DFT results

boron phosphide (R3m) was studied in PBE0, where its unit cell volume (hexagonal axes, 18 atoms) equals 208.1 Å³ and its volume per atom equals 11.56 Å³.

Within DFT-PBEsol, CdSTe3Zn3 (Pmm2) is found to have a unit cell volume of 216.4 Å³, a number of formula units Z of 1 and a volume per atom of 27.04 Å³.

Within DFT-PBEsol, C2N2Ti3V (R-3m) is found to have a unit cell volume (hexagonal axes) of 224.6 Å³, a number of atoms in the cell of 24 and a volume per atom of 9.360 Å³.

CsFrKNbO4 (I-4) was studied in DFT-PBEsol, where its unit cell volume (Z = 2) equals 374.4 Å³ and its volume per atom equals 23.40 Å³.

Within r²SCAN+D3(BJ)-ATM, Cd5O6Zn (C2/m) is found to have a unit cell volume (Z = 2) of 297.1 Å³.

Within DFT-PBE, rhombohedral double perovskite Ba2BiO6Ta is found to have a unit cell volume (hexagonal axes) of 489.3 Å³ and a number of atoms in the cell of 30.

Within DFT-PBE, AlInN5Sc3 (R3m) is found to have a volume of the conventional unit cell (hexagonal axes) of 335.8 Å³, a number of atoms in the cell of 30 and a volume per atom of 11.19 Å³.

Within DFT-r2SCAN, AgTi3 (P4/nmm) is found to have a cell volume V (Z = 2) of 137.8 Å³.

InNbNi2 (Fm-3m) was studied in DFT-PBEsol, where its volume of the conventional unit cell equals 227.9 Å³ and its number of formula units Z equals 4.

Cu2NiSn3 (Cmmm) was studied in BEEF-vdW, where its cell volume (12 atoms) equals 232.9 Å³ and its volume per atom equals 19.40 Å³.

Within DFT-PBE, ordered Si0.5Ge0.5 (Imm2) is found to have a cell volume of 263.6 Å³ and a number of atoms in the cell of 12.

wurtzite boron nitride was studied in RPBE, where its volume of the unit cell equals 24.20 Å³ and its number of atoms in the cell equals 4.